Computed values

When the (001) surface of Sr3Pd2As2 (Immm) is calculated with RPBE, the adsorption energy of O by RPBE is -0.61 eV.